First-principles data

kuramite Cu3SnS4
functional: HSE06+D3
unit cell volume: 298.2 Å³
number of formula units Z: 2

Sc2Te2Se [R-3m, #166]
functional: r2SCAN+rVV10
cell volume (hexagonal axes): 411.9 Å³
number of atoms in the cell: 15

SrO2 [Immm, #71]
functional: DFT-r2SCAN
cell volume: 364.6 Å³
number of formula units Z: 8

RbNaMg2Sb2 [P4mm, #99]
functional: DFT-PBEsol
unit cell volume (6 atoms): 186.6 Å³